r2SCAN+rVV10 with HSE06 band edges predicts that cubic CaO(100) contacted by hexagonal Tm(10-11) (remark: this method failed a lab check: a barrier's change between two metals on one substrate; 4f levels left out) has an electron barrier of 0.358 eV and a hole barrier of 4.95 eV.
r2SCAN+rVV10 with HSE06 band edges gives P6222 NbGe2(0001) on P-3c1 Mg4Nb2O9(0001) (remark: this method failed a lab check: a barrier's change between two metals on one substrate) an electron barrier of 1.46 eV and a hole barrier of 3.78 eV.